Formula; Space group; Functional; Remark; Result
monoclinic PtSnTi2Se8; C2/m, no. 12; r2SCAN+D3(BJ); -; "unit-cell volume 550.0 Å³; number of formula units Z 2"
triclinic C30H22Cl4CuN8O4; P-1, no. 2; r2SCAN+rVV10; -; cell volume (69 atoms) 719.7 Å³
orthorhombic Ir3Mn2Cr; Amm2, no. 38; r²SCAN; doubtful: a missing or small moment may come from starting with too little spin, or none; "unit cell volume 150.7 Å³; number of atoms in the cell 12"
TiMn2Mg; P4/mmm; PBEsol; doubtful; "unit cell volume 55.79 Å³; number of formula units Z 1"